Simulation summary

Sr3Pd6As4P2 in #71; r²SCAN; mean Bader charge (Sr) 1.42 e; mean Bader charge (Pd) -0.29 e; mean Bader charge (As) -0.47 e; mean Bader charge (P) -0.33 e